ordered Hf0.5Zr0.5O2 (P21/m) | vdW-DF-cx | cell volume: 133.6 Å³ | number of atoms in the cell: 12
InScTe3 (Cm) | SevenNet-l3i5+D3(BJ) (machine-learned potential) | cell volume: 294.2 Å³ | number of formula units Z: 2
Al5AsSb4 (I-4m2) | DFT (r2SCAN) | cell volume: 562.6 Å³ | number of formula units Z: 2 | volume per atom: 28.13 Å³
AuHg3S2 (Pmma) | DFT (LDA) | cell volume (12 atoms): 251.2 Å³
YInTe2 (R-3m) | DFT-PBE | cell volume (hexagonal axes, Z = 3): 412.0 Å³ | volume per atom: 34.33 Å³
BaSnNbN3 (P21/c) | DFT (r2SCAN) | cell volume (Z = 4): 456.5 Å³ | volume per atom: 19.02 Å³
Nb2V2PdIn (Cmm2) | DFT (r2SCAN) | cell volume (Z = 4): 392.5 Å³ | volume per atom: 16.35 Å³
GdBC (Cmmm) | DFT (r2SCAN) | cell volume: 227.6 Å³ | number of atoms in the cell: 12
Ba2BiNbO6 (Cmc21) | LAK | cell volume: 800.8 Å³ | number of formula units Z: 4
BaSrCo3O5 (Amm2) | DFT-PBEsol | cell volume: 268.5 Å³ | number of formula units Z: 2
CeZr3O8 (Amm2) | rev-vdW-DF2 | cell volume: 283.8 Å³ | number of atoms in the cell: 24
Ba6Y6RhPd24Zn8 (Pm-3m) | DFT (r2SCAN) | cell volume: 906.7 Å³ | number of atoms in the cell: 45 | volume per atom: 20.15 Å³
Hf2TlC MAX phase | PET-OMAD-S (machine-learned potential) | cell volume: 139.2 Å³ | number of atoms in the cell: 8
La2Rh4P3 (P-62m) | DFT (r2SCAN) | cell volume: 627.8 Å³ | number of atoms in the cell: 36
C12H10Co2O11S2 (C2/c) | r2SCAN+rVV10 | cell volume (148 atoms): 1505 Å³
HfPdSi (C2/m) | PET-OMAD-S (machine-learned potential) | cell volume: 190.6 Å³ | number of formula units Z: 4
Rb2MgH4 (I4/mmm) | SevenNet-0 (machine-learned potential) | cell volume (Z = 2): 253.9 Å³
Mg2CdHg4S7 (R3m) | DFT (r2SCAN) | cell volume (hexagonal axes, Z = 3): 1048 Å³
beta-Sn (I41/amd) | hybrid DFT (HSE06) | cell volume: 109.4 Å³ | number of atoms in the cell: 4
α-P3N5 (C2/c) | DFT-PBE | cell volume (32 atoms): 404.5 Å³ | volume per atom: 12.64 Å³
La6AsS5 (C2/m) | DFT-PBEsol | cell volume: 603.4 Å³ | number of formula units Z: 2
LaAg2Al2 (I4/mmm) | PET-OMat-S (machine-learned potential) | cell volume: 217.4 Å³ | number of formula units Z: 2
ZnPb3O4 (P4mm) | r2SCAN+rVV10 | cell volume: 143.3 Å³ | number of formula units Z: 1
LiPtCu (Imma) | SevenNet-0 (machine-learned potential) | cell volume: 184.4 Å³ | number of atoms in the cell: 12